Computed values

Compound	Functional	Remark	Result
KTaO3/NaTa0.5Nb0.5O3 heterojunction on KTa0.25Nb0.75O3(001)	a dielectric-dependent hybrid + SOC	this method failed a lab check: barrier for electrons	electron barrier from KTaO3 into NaTa0.5Nb0.5O3 -0.078 eV
GaAs0.625P0.375/In0.75Al0.25P heterojunction on GaAs(001)	HSE06 + SOC	-	electron barrier from GaAs0.625P0.375 into In0.75Al0.25P 0.007 eV; hole barrier from GaAs0.625P0.375 into In0.75Al0.25P 0.390 eV; theoretical band gap Eg of GaAs0.625P0.375 1.605 eV; theoretical band gap Eg of In0.75Al0.25P 2.002 eV
In0.0625Al0.9375P/In0.375Al0.25Ga0.375P heterojunction on AlP0.875Sb0.125(001)	HSE06 + SOC	-	electron barrier from In0.0625Al0.9375P into In0.375Al0.25Ga0.375P 0.425 eV; hole barrier from In0.0625Al0.9375P into In0.375Al0.25Ga0.375P -0.392 eV; theoretical band gap Eg of In0.0625Al0.9375P 2.117 eV; theoretical band gap Eg of In0.375Al0.25Ga0.375P 2.150 eV